Computed values

## InPt$_{3}$La$_{2}$Ge$_{4}$ (space group P$\bar{4}$m2)
r2SCAN meta-GGA results
remark: metallic, and in good metals electrons carry most of the heat
P-wave velocity V$_{P}$: 4.01 km/s
mean sound speed: 2.15 km/s
θ$_{D}$: 235 K
amorphous limit of the lattice thermal conductivity: 0.59 W/(m K)

## SrCaNiGa (space group R3m)
r2SCAN+rVV10 results
P-wave velocity V$_{P}$: 3.14 km/s

## In$_{2}$CoTi$_{6}$ (space group P$\bar{6}$2m)
r2SCAN meta-GGA results
remark: metallic, and in good metals electrons carry most of the heat
P-wave velocity V$_{P}$: 5.19 km/s
S-wave velocity V$_{S}$: 2.57 km/s
mean sound speed: 2.88 km/s
θ$_{D}$: 330 K
amorphous limit of the lattice thermal conductivity: 0.85 W/(m K)